SrV3In5 [P4/nmm]
functional: r²SCAN
net magnetic moment: 0.10 μB per formula unit

Mg2TiO3 [R3m]
functional: r²SCAN
total magnetic moment per formula unit: 0.00 μB

BaZnOTe [P6_3mc]
functional: HSE06
net magnetic moment: 0.00 μB per formula unit

LaFe2Si2 [I4/mmm]
functional: PBEsol
net moment per formula unit: 0.00 μB